With PBE+D3(BJ), we obtain for a two-dimensional (2D) nanosheet of YSbI₆ (space group No. 146) (layer count 1) a cleaving energy of 0.2 J m⁻².
With PBE+D3(BJ), we obtain for a two-dimensional (2D) nanosheet of GaTe (gallium monotelluride) (space group No. 160) (layer count 1) a cleaving energy of 0.3 J m⁻².